[r2SCAN + SOC] SrTeO4 (space group C2/c): SOC-corrected r2SCAN band gap = 2.29 eV